| Crystal | Space group | Method | Result |
|---|---|---|---|
| BaHf(BO$_{3}$)$_{2}$ | R$\bar{3}$c | DFT-r2SCAN | conventional cell volume (hexagonal axes, Z = 6) 781.2 Å³ |
| Zn$_{2}$VN$_{3}$ | Cmc2$_{1}$ | DFT-HSE06 | volume of the unit cell 276.5 Å³; number of atoms in the cell 24; volume per atom 11.52 Å³ |
| Sc3Co8Cu | R3m | DFT-r2SCAN | volume of the conventional unit cell (hexagonal axes, 36 atoms) 476.3 Å³; volume per atom 13.23 Å³ |
| Nb$_{7}$Co$_{6}$ | R$\bar{3}$m | PET-MAD-S 1.6 (machine-learned potential) | unit cell volume (hexagonal axes, 39 atoms) 554.9 Å³ |